Calculated properties

| crystal | space group | method | result |
|---|---|---|---|
| α-beryllium monoxide | - | DFT-HSE06 | unit cell volume (4 atoms) 27.23 Å³ |
| CuPO4 | I-4 | WC | unit cell volume (Z = 2) 144.4 Å³ |
| Cs4KF5 | R-3m | DFT-HSE06 | unit cell volume (hexagonal axes) 783.6 Å³; number of formula units Z 3 |
| GeTe2 | I-42d | DFT (LDA) | unit cell volume 369.0 Å³; number of atoms in the cell 12 |
| TaWCo3Cu | R3m | r2SCAN+rVV10 | unit cell volume (hexagonal axes, 18 atoms) 227.9 Å³ |
| MgNa2SiSe4 | I-42m | DFT (LDA) | unit cell volume (Z = 2) 420.4 Å³; volume per atom 26.27 Å³ |
| HfNi3 | Pm-3m | revTPSS | unit cell volume 49.49 Å³; number of formula units Z 1; volume per atom 12.37 Å³ |
| AgPbTm | P-62m | DFT-r2SCAN | unit cell volume (9 atoms) 214.1 Å³ |
| As2S2Se | P2_1/c | r2SCAN+rVV10 | unit cell volume 486.0 Å³; number of atoms in the cell 20; volume per atom 24.30 Å³ |
| InNbO4 | I-4m2 | DFT-PBEsol | unit cell volume 166.8 Å³; number of atoms in the cell 12; volume per atom 13.90 Å³ |
| AgV3 | Cmmm | DFT-HSE06 | unit cell volume 113.3 Å³; number of formula units Z 2 |
| InAlPSb | Cm | DFT-r2SCAN | unit cell volume 435.0 Å³; number of formula units Z 4; volume per atom 27.19 Å³ |
| C2HfSi | R3m | PET-OMat-S (machine-learned potential) | unit cell volume (hexagonal axes, Z = 3) 160.3 Å³; volume per atom 13.36 Å³ |
| alpha-cristobalite silicon(IV) oxide | - | DFT-HSE06 | unit cell volume 181.2 Å³; number of formula units Z 4 |
| Ge2Hf2NiPt | P-4m2 | BLYP | unit cell volume (Z = 1) 114.4 Å³ |
| F6NaRb2W | Fm-3m | r2SCAN+U | unit cell volume (Z = 4) 643.2 Å³; volume per atom 16.08 Å³ |
| S4SnZn2 | I-4 | DFT-r2SCAN | unit cell volume (Z = 2) 313.7 Å³ |
| AlGeIn | P6_3/mmc | SevenNet-l3i5 (machine-learned potential) | unit cell volume 142.9 Å³; number of atoms in the cell 6; volume per atom 23.82 Å³ |
| InNa2Pb | F-43m | PBEsol+D3(BJ) | unit cell volume (Z = 4) 399.0 Å³ |
| HoO6Pr3 | R-3 | DFT-r2SCAN | unit cell volume (hexagonal axes, 60 atoms) 1016 Å³; volume per atom 16.94 Å³ |
| PbS2Sn | R-3m | DFT-PBEsol | unit cell volume (hexagonal axes) 296.0 Å³; number of atoms in the cell 12 |
| CsS3Sc2 | P-3m1 | r2SCAN+rVV10 | unit cell volume (6 atoms) 135.4 Å³; volume per atom 22.56 Å³ |
| GePtS2Se2 | P2/m | rVV10 | unit cell volume (Z = 1) 128.6 Å³ |
| Co3ScZn9 | C2/m | DFT-r2SCAN | unit cell volume 359.6 Å³; number of formula units Z 2 |